Computed values

Crystal; Space group; System; Theory; Remark; Seebeck coefficient at 300 K and a carrier concentration of 1e+18 cm⁻³ [μV/K]; Seebeck coefficient at 300 K and a carrier concentration of 1e+19 cm⁻³ [μV/K]; Seebeck coefficient at 300 K and a carrier concentration of 1e+20 cm⁻³ [μV/K]; Seebeck coefficient at 300 K and a carrier concentration of 1e+21 cm⁻³ [μV/K]
Li3TbBi2; P-3m1; holes; r²SCAN + SOC; The undoped crystal's own electrons and holes change the coefficient by 10 μV/K or more up to 10²⁰ per cm³ at 300 K, up to 10²⁰ at 600 K and up to 10²⁰ at 900 K, and the second set's often at heavier doping and lower temperature too. Those values, of which some even have their sign reversed, hang on the overlap, and on giving electrons and holes the same relaxation time. r2SCAN can close a real gap. In the DFT code and without spin-orbit coupling, HSE06 gives these bands a gap of 0.02 eV; -17; -16; -7; 15
LaGaTiO5; No. 15; electrons in the conduction band; HSE06 + SOC; -; -562; -366; -193; -116
LaBiO2Te; I4mm; holes; r²SCAN + SOC; The undoped crystal's own electrons and holes change the coefficient by 10 μV/K or more up to 10¹⁸ per cm³ at 600 K and up to 10¹⁹ at 900 K, and the second set's often at heavier doping and lower temperature too. Those values hang on the gap, and on giving electrons and holes the same relaxation time. r2SCAN usually makes a gap too narrow. HSE06 gives these bands a gap of 1.01 eV; 665; 468; 281; 107
Sr3Zr2O7; No. 139; hole transport; HSE06 + SOC; -; 613; 415; 223; 92
calcium sulfate (CaSO4); No. 181; hole transport; HSE06 + SOC; -; 666; 468; 274; 110
Ba3SrNb2O9; No. 164; hole transport; r²SCAN + SOC; -; 744; 546; 354; 185